DFT results

## Pd4ZnCuAl2 in Cmmm
HSE results
remark: without LO-TO splitting
highest zone-center phonon: 286 cm⁻¹

## Y₃CuN in Cmcm
r²SCAN results
magnetisation: 0.14 T
spin polarisation at Fermi level: 30 %

## orthorhombic Sb₂Se₃, at the r2SCAN+rVV10 geometry
HSE06 with spin-orbit coupling results
computed band gap: 1.31 eV
measured: band gap = 1.15 eV

## MnFeAlSi in Pmmm
r²SCAN results
shear modulus: 91.2 GPa
Young's modulus: 226 GPa
Poisson ratio: 0.24
density: 5.58 g/cm³
hydrostatic bulk modulus: 145 GPa
universal anisotropy index: 0.80

## CoPt₂Ni in P2/m, biaxially strained by +1.2% in the (001) plane
r²SCAN results
lattice constant a: 4.584 Å
lattice constant b: 2.741 Å
lattice constant c: 4.649 Å
density: 15.41 g/cm³
mean distance to the nearest neighbour: 2.632 Å
shortest distance from Pt to its first shell of neighbours: 2.632 Å

## Ba₃NbAs₄ in Pnma
r2SCAN+rVV10 results
electrons per atom (filled shells, Ba 5p): 6.0
band centre from the Fermi level (filled shells, Ba 5p): -13.58 eV
electrons per atom (filled shells, Nb 4d): 4.2
band centre from the Fermi level (filled shells, Nb 4d): -2.40 eV
electrons per atom (filled shells, As 4s): 1.7
band centre from the Fermi level (filled shells, As 4s): -10.13 eV

## C₃₀H₄₀N₂O₂S₄ in P-1
r2SCAN+rVV10 results
mean Bader charge (C): 0.10 e
mean Bader charge (H): 0.03 e
mean Bader charge (O): -1.24 e
mean Bader charge (N): -1.25 e
mean Bader charge (S): 0.23 e

## Mg₃Rh₂AuIn₃ in P-62m
r²SCAN results
volume: 18.1 Å³ per atom

## Mn₂Pd₃O₈ in C2/m
r2SCAN+U results
mean Bader charge (Mn): 1.60 e
mean Bader charge (Pd): 1.48 e
mean Bader charge (O): -0.96 e

## Sc₂Zr₂N₃ in C2/m
SevenNet-0 (machine-learned potential) results
formation energy: -1.63 eV per atom

## Mg₅Ag in R32
r²SCAN results
permittivity at 633 nm (ε1): -36
permittivity at 633 nm (ε2): 17

## GeIrSe in P2₁, F_Se, site at 0.34 0.26 0.94, multiplicity 2, Wyckoff letter a
HSE results
transition level above valence band (+1/0): 0.53 eV
transition level below conduction band (+1/0): 0.82 eV
transition level above valence band (0/-1): 0.63 eV
transition level below conduction band (0/-1): 0.72 eV

## CaTi₄Rh₅ in P4/mmm
r²SCAN results
interband ε2 (0.5 eV): 100
interband ε2 (0.75 eV): 52
interband ε2 (1 eV): 28
interband ε2 (1.25 eV): 25
interband ε2 (1.5 eV): 21
interband ε2 (2 eV): 14

## NaCaTiCl6 in C2/c
r2SCAN+U+rVV10 results
electron effective mass: 12.00 electron masses

## antiperovskite Ti₃AlC, biaxially strained by +1.2% in the (001) plane
WC results
lowest optical phonon at the zone centre (negative if imaginary): 219.6 cm⁻¹

## LiTlNpBr₅ in C2/c
r2SCAN+U results
magnetic moment: 0.50 μB per atom

## α-Cu3V2O8 in P-1, neutral O vacancy, site 2i at 0.31 0.64 0.17, O-rich
r²SCAN results
formation energy: 2.77 eV

## C₆H₁₀N₃O₁₁P₂Tb in C2/c
r2SCAN+rVV10 results
distance to the next valence band: 0.00 eV

## Sc2InGa2N5 in C2/m
GGA-PBEsol results
lowest optical phonon at the zone centre (negative if imaginary): 81.52 cm⁻¹
mean electronic relative permittivity: 9.195
long-wavelength refractive index (mean over directions): 3.032

## NiZrBr₆ in P-31m
HSE results
computed band gap: 3.41 eV

## Rb₂Ir₃NbO₁₂ in C2
r²SCAN results
mean Bader basin volume (Rb): 28.7 Å³
mean Bader basin volume (Ir): 10.7 Å³
mean Bader basin volume (Nb): 9.1 Å³
mean Bader basin volume (O): 13.9 Å³

## Nb₃TeCl₇ in P-3m1
r2SCAN+rVV10 results
bulk modulus: 31 GPa

## In2CrVO6 in R3
r2SCAN+U results
hole mass (in the ab plane): 7.2 m_e
hole mass (along c): 7.5 m_e

## Sr₂CaTeO₆ in P2₁/c
r²SCAN results
field gradient Vzz (Sr): -4.60 ×10²¹ V/m²
field gradient's asymmetry (Sr): 0.40
quadrupole coupling size (Sr): 33.9 MHz
highest NQR line (Sr): 5.58 MHz
field gradient Vzz (Ca): 0.40 ×10²¹ V/m²
field gradient's asymmetry (Ca): 0.38